{"compound": "BaCa2Zn", "space_group": "P4/mmm", "method": "LDA", "heat of formation [eV/atom]": 0.0}
{"compound": "inverse spinel CoFe₂O₄", "space_group": "Imma", "method": "r2SCAN+U", "remark": "in the model cell's axes, which needn't be the real crystal's", "C11 [GPa]": 310, "C12 [GPa]": 122, "C13 [GPa]": 152, "C33 [GPa]": 267, "C44 [GPa]": 80.7, "C66 [GPa]": 55.1}
{"compound": "ScAgSiSn", "space_group": "Pmmm", "method": "PET-OMat-S (machine-learned potential)", "heat of formation [eV/atom]": -0.3}
{"compound": "Ni2B", "space_group": "Pnma", "system": "neutral Ni vacancy (15-fold site), 24-atom cell", "method": "HSE03", "average DOS within approximately ±0.4 eV of the Fermi level [states/eV per atom]": 0.383}
{"compound": "MnSeO3", "space_group": "Pnma", "method": "r2SCAN+U", "magnetization M [μ_B/atom]": 0.0}
{"compound": "ZrNbMo", "space_group": "Imma", "method": "r2SCAN", "ρλ along the worst axis [×10⁻¹⁶ Ω m²]": 12.0}
{"compound": "Cu₆I₅Cl", "space_group": "P3m1", "method": "r2SCAN+rVV10", "calculated band-gap energy [eV]": 1.5}
{"compound": "W2CuSn", "space_group": "R-3m", "method": "r2SCAN", "magnetization M [μ_B/atom]": 0.0}
{"compound": "Pnma CaTiO3(010) on Pbca PdS2(001)", "method": "r2SCAN+rVV10 with HSE06 band edges", "valence band offset ΔEv (positive if lower in PdS₂) [eV]": -1.73, "conduction band offset ΔEc (positive if lower in PdS₂) [eV]": 1.29}
{"compound": "Sc6CoRh2", "space_group": "Fmmm", "method": "r2SCAN", "heat of formation [eV/atom]": -0.5}
{"compound": "Ta₆W₂Mo", "space_group": "C2/m", "method": "r2SCAN", "mean Bader charge on tantalum atoms [e]": 0.28, "mean Bader charge on tungsten atoms [e]": -0.70, "mean Bader charge on molybdenum atoms [e]": -0.28}
{"compound": "KAlTiO₄", "space_group": "P31c", "method": "r2SCAN", "E_hull [meV/atom]": 16, "cohesive energy [eV/atom]": 5.98, "ρ_calc [g cm⁻³]": 2.58}